Rh3Ir2Zn (P4/mmm) by r2SCAN meta-GGA => volume of the unit cell (6 atoms) 82.80 Å³
SrCd4 (I4/mmm) by r2SCAN meta-GGA => conventional cell volume 267.7 Å³, number of atoms in the cell 10
CoF3 (I4/mcm) by r2SCAN+U => unit-cell volume (Z = 8) 441.9 Å³
LaTaNi2Ge2 (lanthanum tantalum nickel germanide) (P-3m1) by MACE-MPA-0 (machine-learned potential) => unit cell volume 107.7 Å³, number of formula units Z 1, volume per atom 17.94 Å³
Y3Sb2Se (P-3m1) by r2SCAN meta-GGA => conventional cell volume (6 atoms) 167.4 Å³
BiSnSbS4 (I-4m2) by PET-OMAD-S (machine-learned potential) => unit cell volume 342.3 Å³, number of formula units Z 2
TeBiCl (Cmc21) by PET-MAD-S 1.6+D3(BJ) (machine-learned potential) => unit cell volume (12 atoms) 393.6 Å³
La3Sb (Pm-3m) by GGA-PBE => volume of the conventional unit cell 125.6 Å³, number of formula units Z 1, volume per atom 31.41 Å³